First-principles data

Crystal, Space group, Theory, Result
RuMgLa2, "Cmcm, No. 63", r2SCAN+rVV10, "unscreened Drude plasma energy 2.66 eV; minimum principal-axis bare plasma energy ħω_p,min 2.33 eV; lowest-energy plasmon 11.52 eV; absorptance averaged over the solar spectrum in the opaque limit 43 %; luminous transmittance of a 10 nm thick film 24 %; width of the hyperbolic frequency range 0.00 eV"
Sn3Zr5Te, "P63/mcm, No. 193", DFT (r2SCAN), "unscreened Drude plasma energy 2.26 eV; minimum principal-axis bare plasma energy ħω_p,min 1.93 eV; lowest-energy plasmon 16.48 eV; absorptance averaged over the solar spectrum in the opaque limit 47 %; luminous transmittance of a 10 nm thick film 31 %; width of the hyperbolic frequency range 0.00 eV"
Zr2HfN3, "P-3m1, No. 164", DFT (r2SCAN), "unscreened Drude plasma energy 8.14 eV; minimum principal-axis bare plasma energy ħω_p,min 7.85 eV; lowest-energy plasmon 3.36 eV; transparency bandwidth above the plasmon resonance 0.15 eV; Q_LSP (−ε′/ε″) at 633 nm 8.3; absorptance averaged over the solar spectrum in the opaque limit 10 %"
U2AsN2, P-3m1, DFT (r2SCAN), unscreened Drude plasma energy 1.22 eV; lowest-energy plasmon 16.47 eV; absorptance averaged over the solar spectrum in the opaque limit 59 %; luminous transmittance of a 10 nm thick film 28 %; width of the hyperbolic frequency range 0.00 eV; mean interband ε″ (800–2500 nm) 13
MgSi, Cmcm, DFT (r2SCAN), "unscreened Drude plasma energy 5.40 eV; minimum principal-axis bare plasma energy ħω_p,min 3.91 eV; lowest-energy plasmon 15.10 eV; absorptance averaged over the solar spectrum in the opaque limit 45 %; luminous transmittance of a 10 nm thick film 19 %; width of the hyperbolic frequency range 0.26 eV"
Zn4Cu5, "I4/mmm, No. 139", DFT (r2SCAN), "unscreened Drude plasma energy 9.48 eV; minimum principal-axis bare plasma energy ħω_p,min 9.36 eV; lowest-energy plasmon 12.22 eV; Q_LSP (−ε′/ε″) at 633 nm 6.8; absorptance averaged over the solar spectrum in the opaque limit 17 %; luminous transmittance of a 10 nm thick film 50 %"
In5PdHf, "P4/mmm, No. 123", DFT (r2SCAN), "unscreened Drude plasma energy 4.97 eV; minimum principal-axis bare plasma energy ħω_p,min 3.81 eV; lowest-energy plasmon 12.02 eV; Q_LSP (−ε′/ε″) at 633 nm 0.14; absorptance averaged over the solar spectrum in the opaque limit 35 %; luminous transmittance of a 10 nm thick film 17 %"
InAuAgBa, "R3m, No. 160", DFT (r2SCAN), "unscreened Drude plasma energy 4.92 eV; minimum principal-axis bare plasma energy ħω_p,min 2.12 eV; lowest-energy plasmon 7.79 eV; Q_LSP (−ε′/ε″) at 633 nm 0.92; absorptance averaged over the solar spectrum in the opaque limit 38 %; luminous transmittance of a 10 nm thick film 50 %"
Pd3NiY2Ge4, "P-4m2, No. 115", DFT (r2SCAN), "unscreened Drude plasma energy 5.08 eV; minimum principal-axis bare plasma energy ħω_p,min 4.53 eV; lowest-energy plasmon 15.30 eV; Q_LSP (−ε′/ε″) at 633 nm 0.56; absorptance averaged over the solar spectrum in the opaque limit 39 %; luminous transmittance of a 10 nm thick film 39 %"
Rh2ReTi3, "P4/mmm, No. 123", DFT (r2SCAN), "unscreened Drude plasma energy 4.30 eV; minimum principal-axis bare plasma energy ħω_p,min 3.28 eV; lowest-energy plasmon 12.23 eV; absorptance averaged over the solar spectrum in the opaque limit 43 %; luminous transmittance of a 10 nm thick film 15 %; width of the hyperbolic frequency range 0.00 eV"
BiCoSb, "Pmn21, No. 31", DFT (r2SCAN), "unscreened Drude plasma energy 3.26 eV; minimum principal-axis bare plasma energy ħω_p,min 2.40 eV; lowest-energy plasmon 16.85 eV; absorptance averaged over the solar spectrum in the opaque limit 45 %; luminous transmittance of a 10 nm thick film 14 %; width of the hyperbolic frequency range 0.19 eV"
Al2Nb2Ta, "P4/mbm, No. 127", DFT (r2SCAN), "unscreened Drude plasma energy 3.57 eV; minimum principal-axis bare plasma energy ħω_p,min 2.61 eV; lowest-energy plasmon 18.90 eV; absorptance averaged over the solar spectrum in the opaque limit 47 %; luminous transmittance of a 10 nm thick film 25 %; width of the hyperbolic frequency range 0.00 eV"
Mg4In5Ga, P-1, DFT (r2SCAN), "unscreened Drude plasma energy 7.71 eV; minimum principal-axis bare plasma energy ħω_p,min 7.02 eV; lowest-energy plasmon 11.66 eV; Q_LSP (−ε′/ε″) at 633 nm 1.6; absorptance averaged over the solar spectrum in the opaque limit 13 %; luminous transmittance of a 10 nm thick film 13 %"
Zn17Er2, "R-3m, No. 166", DFT (r2SCAN), "unscreened Drude plasma energy 4.50 eV; minimum principal-axis bare plasma energy ħω_p,min 4.42 eV; lowest-energy plasmon 12.62 eV; Q_LSP (−ε′/ε″) at 633 nm 0.03; absorptance averaged over the solar spectrum in the opaque limit 35 %; luminous transmittance of a 10 nm thick film 14 %"
Sn2GaPd9, "P4/mmm, No. 123", DFT (r2SCAN), "unscreened Drude plasma energy 3.65 eV; minimum principal-axis bare plasma energy ħω_p,min 3.59 eV; Q_LSP (−ε′/ε″) at 633 nm 0.23; absorptance averaged over the solar spectrum in the opaque limit 37 %; luminous transmittance of a 10 nm thick film 15 %; width of the hyperbolic frequency range 0.00 eV"
Al7Mg2Ca3, "R-3m, No. 166", DFT (r2SCAN), "unscreened Drude plasma energy 4.82 eV; minimum principal-axis bare plasma energy ħω_p,min 4.17 eV; lowest-energy plasmon 12.88 eV; Q_LSP (−ε′/ε″) at 633 nm 0.25; absorptance averaged over the solar spectrum in the opaque limit 32 %; luminous transmittance of a 10 nm thick film 18 %"